With EAM (force field), we obtain for Ta3W [Pm-3n] a conventional cell volume of 147.1 Å³, a number of formula units Z of 2 and a volume per atom of 18.39 Å³.
With vdW-DF2, we obtain for Fe2CoPt [I4/mmm] a unit cell volume (Z = 2) of 109.6 Å³.
Calculations on BeCdSn2P4 [I-42m] with hybrid DFT (HSE06) yield a unit cell volume (16 atoms) of 357.3 Å³ and a volume per atom of 22.33 Å³.
Calculations on Tl6OSe2 [P-3m1] with MACE-MPA-0 (machine-learned potential) yield a unit cell volume of 290.2 Å³ and a number of atoms in the cell of 9.